Q: What does r2SCAN give for FeAlSi (space group #107)?
A: The states at the Fermi level per eV per atom of its element (Fe 3d) is 0.27, the states at the Fermi level per eV per atom of its element (Al 3p) is 0.075 and the states at the Fermi level per eV per atom of its element (Si 3p) is 0.073.

Q: What does r²SCAN+rVV10 give for RuAl(110) on N-ended TaN(0001) (tungsten carbide structure)?
A: The spacing is 1.57 Å.

Q: What does r2SCAN give for SrCaZnGa (space group #38)?
A: The resistivity times mean free path along worst axis is 40.9 ×10⁻¹⁶ Ω m².

Task: estimate the r2SCAN result for MoPtSi (space group Pnma).
Answer: bulk modulus 248 GPa

Q: What does r2SCAN give for PtGa<sub>5</sub> (space group #140)?
A: The absorption of a small sphere in water (400 to 700 nm) is 7.0 μm²/μm³ and the absorption of a small sphere in water (700 to 1350 nm) is 2.3 μm²/μm³.

Task: estimate the r2SCAN result for Sc<sub>6</sub>C<sub>2</sub>NS<sub>3</sub> (space group #12).
Answer: permittivity at 633 nm (ε1) 12 and permittivity at 633 nm (ε2) 3.3

Task: estimate the r²SCAN+rVV10 result for a film of CaBr<sub>2</sub>(010) (Pnnm) on ZnSiAs<sub>2</sub>(110) (I-42d).
Answer: work of separation 0.45 J/m², shortest distance across 2.34 Å and interface dipole 0.04 eV

Q: What does HSE06 give for antimony incorporated on the selenium sublattice (next to 1 Si and 1 Sn) in SnGe<sub>2</sub>SiSe<sub>8</sub> (space group #3) (1 in 16)?
A: The computed widest gap near the Fermi level is 1.245 eV, the computed gap between filled and empty levels is 1.245 eV, the net spin moment of the cell is 1 μB and the largest spin moment on one atom is 0.352 μB.